First-principles data

When Mn<sub>5</sub>WTa<sub>4</sub> [P4/mmm, no. 123] is calculated with r2SCAN meta-GGA, the bandgap calculated with spin–orbit coupling (SOC) is 0.00 eV.
We ran r2SCAN+rVV10 on Sn<sub>4</sub>PbTe<sub>5</sub> [R-3m, no. 166] and found that its density ρ is 6.81 g/cm³, its signed distance to the hull of all other phases (positive above) is 1 meV per atom and its cohesive energy E<sub>c</sub> is 3.27 eV atom⁻¹.
We ran r2SCAN meta-GGA on TaYGd<sub>2</sub>O<sub>7</sub> [Cmcm, no. 63] and found that its formation energy relative to the convex hull is 17 meV per atom, its cohesive energy E<sub>c</sub> is 7.28 eV atom⁻¹, its density ρ is 7.77 g/cm³ and its spin-orbit-corrected formation energy per atom is -3.642 eV atom⁻¹.
When SnAlAu [P4<sub>2</sub>/mmc, no. 131] (1/1 SL) is calculated with WC, the K<sub>0</sub> is 85 GPa.